Simulation summary

r²SCAN+rVV10 shifted to the HSE06 gap gives C2H12Cl6N6Sn (space group C2/c, monoclinic) an E_onset (direct absorption, α = 1/μm) of 4.76 eV, a calculated absorption onset energy minus bandgap of 0.63 eV, an E_onset (direct absorption, α = 10/μm) of 5.15 eV, a linear absorption coefficient (direct transitions, 589 nm) of 0.00 per μm and a η_max of an ideal 0.5 μm thick solar cell (direct transitions only) of 0.0 %.
r2SCAN predicts that CdSnTeO6 (space group P312, trigonal) has a lowest optical-branch frequency at the BZ center (negative for an imaginary mode) of 111.9 cm⁻¹.
r2SCAN predicts that ScTa2C3 (space group Immm, orthorhombic) has a modulus of rigidity (G) of 217 GPa, a Young's modulus E of 519 GPa, a lateral contraction ratio ν of 0.19, a crystallographic density Dx of 10.8 g cm⁻³, a bulk modulus B of 282 GPa and an A^U of 0.05.
HSE06 predicts that the Mg 2p3/2 level in MgVO3 (space group Cmcm, orthorhombic) has a VBM-referenced binding energy (BE) of 48.22 eV.
r²SCAN+rVV10 gives La4Sb2N2Se (space group C2/m, monoclinic) an interband part of Im ε(ω) at a photon energy of 0.5 eV of 1.6, an interband part of Im ε(ω) at a photon energy of 0.75 eV of 1.3, an interband part of Im ε(ω) at a photon energy of 1 eV of 2.0, an interband part of Im ε(ω) at a photon energy of 1.25 eV of 2.0, an interband part of Im ε(ω) at a photon energy of 1.5 eV of 2.8 and an interband part of Im ε(ω) at a photon energy of 2 eV of 3.2.
r2SCAN predicts that Pt2TiSi (space group Cmcm) has an elastic stiffness constant C44 of 63.9 GPa, an elastic stiffness constant C55 of 91.0 GPa and an elastic stiffness constant C66 of 61.3 GPa.
r2SCAN gives CdAgCu (space group I4mm, tetragonal) a DOS within ~0.2 eV of EF of 0.261 states/eV per atom, a mean Fermi velocity ⟨vF⟩ of 12.95 10⁵ m/s, a polarization-averaged intraband plasma energy of 9.066 eV, an unscreened plasma energy in the basal plane of 9.303 eV, an intraband plasma energy for polarisation parallel to the c axis of 8.575 eV and a mean ρ0 × λ over crystal directions of 8.251 10⁻¹⁶ Ω m².
r2SCAN predicts that Ca2Cu2Al (space group C2/c) has a zz component of the Ca electric-field-gradient tensor in its principal axis system of 1.93 ×10²¹ V/m², an asymmetry parameter of the electric field gradient at Ca of 0.67, an absolute value of the nuclear quadrupole coupling constant of calcium of 1.91 MHz, a highest Ca NQR frequency of 0.389 MHz, a zz component of the Cu electric-field-gradient tensor in its principal axis system of 5.32 ×10²¹ V/m² and an asymmetry parameter of the electric field gradient at Cu of 0.11.
HSE06 gives SrTiN2 (space group P4/nmm, tetragonal) a formation energy of -1.46 eV atom⁻¹.
r²SCAN+U+rVV10 predicts that MnSn2O2Br2 (space group C2/m, monoclinic) has an effective hole mass for density of states calculations of 3.0 mₑ, a VB effective density of states at 300 K of 1.3e+20 cm^-3 and a valence-band separation Ev1 − Ev2 within the VBM spin channel of 0.13 eV.
HSE06 with spin–orbit coupling gives electrons in NaAlSi (space group P4/nmm) a highest power factor normalised by the relaxation time at 300 K of 2.8 ×10¹⁰ W/(m K² s), a highest power factor normalised by the relaxation time at 600 K of 12 ×10¹⁰ W/(m K² s) and a highest power factor normalised by the relaxation time at 900 K of 26 ×10¹⁰ W/(m K² s).
r2SCAN gives ScMnNiSi2 (space group I-4m2, tetragonal) a modulus of rigidity (G) of 66.9 GPa, a Young's modulus E of 170 GPa, a lateral contraction ratio ν of 0.27, a crystallographic density Dx of 4.89 g cm⁻³, a bulk modulus B of 125 GPa and an A^U of 0.08.
PBEsol+DMFT gives Co3N (space group P6322) (-1% biaxial strain in the (11-20) plane) a largest long-lived d-shell local moment in the paramagnetic state of 0.501 μB, a largest instantaneous d-shell magnetic moment of 1.548 μB and an effective mass enhancement of 2.020.
r2SCAN predicts that TiCrRh6 (space group P4/mmm, tetragonal) has a nearest-neighbour spacing d(Rh–Rh) of 2.66 Å, a nearest-neighbour bond length d(Cr–Rh) of 2.68 Å and a nearest-neighbour bond length d(Ti–Rh) of 2.69 Å.
r²SCAN+rVV10 gives PdGa2Br4Cl4 (space group C2/m) a calculated band-gap energy of 1.67 eV.
r2SCAN predicts that V12Rh3Ir (space group Pmmm) has a D(EF) of 0.50 per eV per atom.